According to HSE06, Hf2Mn3Ga (R-3m) has a volume of the conventional unit cell (hexagonal axes) of 260.1 Å³ and a number of formula units Z of 3.

According to HISS, BaHfP2 (C2/m) has a volume of the conventional unit cell of 195.9 Å³, a number of formula units Z of 2 and a volume per atom of 24.49 Å³.

According to SevenNet-l3i5 (machine-learned potential), LaHfNO2 (I2_12_12_1) has a cell volume V of 281.4 Å³ and a number of atoms in the cell of 20.

At the LDA level, MgNiP (F-43m) shows a unit cell volume (12 atoms) of 165.6 Å³ and a volume per atom of 13.80 Å³.

According to r2SCAN, Ga3AlN4 (Pm) has a cell volume of 89.04 Å³ and a number of atoms in the cell of 8.

At the PW91 level, MgSc2Al (Fm-3m) shows a volume of the conventional unit cell (Z = 4) of 335.0 Å³.

According to r2SCAN+rVV10, KSnAs (Pnma) has a volume of the unit cell of 372.1 Å³ and a number of atoms in the cell of 12.

According to r2SCAN, Li2MgHfNb2W3O18 (P3) has a cell volume of 320.5 Å³ and a number of atoms in the cell of 27.

At the r2SCAN level, Ho2Cu3ScO6 (P6_3/mcm) shows a unit-cell volume of 341.5 Å³ and a number of atoms in the cell of 24.

At the r2SCAN level, Li2Ba (P6/mmm) shows a conventional cell volume of 117.3 Å³ and a number of atoms in the cell of 3.

At the r2SCAN+rVV10 level, NiAs-type MgTe shows a unit cell volume (Z = 2) of 104.1 Å³.

At the LDA level, Al2STe2 (Imm2) shows a cell volume of 272.6 Å³ and a number of atoms in the cell of 10.